Compound, Space group, System, lab value, Method, Remark, Result
CuAl, P6/mmm, -, "CuAl (body-centered orthorhombic): band gap 0 eV (metallic, no gap)", optB86b-vdW, -, calculated VBM–CBM gap 0.0 eV
orthorhombic Y₂ScRu₂, "Immm, No. 71", -, -, r2SCAN, -, principal EFG component V_zz at the Ru site -7.56 ×10²¹ V/m²; η_Q(Ru) 0.64; magnitude of the Ru quadrupole coupling constant 84.1 MHz; highest zero-field quadrupole resonance frequency of the Ru nuclei 23.6 MHz
arsenopyrite-type RuSbTe, -, -, band gap 0.5 eV, HSE06, -, calculated direct band gap 1.26 eV; calculated E_gap with SO coupling 1.06 eV; calculated lowest direct energy gap with spin–orbit effects 1.26 eV
rhombohedral GeP₃, "R-3m, No. 166", mobile electrons, -, HSE06 + SOC, -, thermopower S with 1e+18 carriers/cm³ at 600 K 5 μV K⁻¹; thermopower S with 1e+19 carriers/cm³ at 600 K 5 μV K⁻¹; thermopower S with 1e+20 carriers/cm³ at 600 K 5 μV K⁻¹; thermopower S with 1e+21 carriers/cm³ at 600 K 7 μV K⁻¹
SbGaO3, Pnma, on the lattice of SbInO3, -, PBEsol, -, electron band mass 1.14 m_e
trigonal CV₂, "P-3m1, No. 164", -, -, HISS, doubtful, Fermi velocity averaged over the Fermi surface 3.147 10⁵ m/s
monoclinic Cu₂MgTe₃, "P2₁/m, No. 11", -, -, r2SCAN+rVV10, -, CIELAB lightness L* 71; color coordinate a* -1; CIELAB b* 17; chroma C* 17
RbTl2UI6, R3, -, -, r2SCAN+U, -, principal EFG component V_zz at the Rb site 1.02 ×10²¹ V/m²; η_Q(Rb) 0.00; magnitude of the Rb quadrupole coupling constant 3.28 MHz; highest zero-field quadrupole resonance frequency of the Rb nuclei 1.64 MHz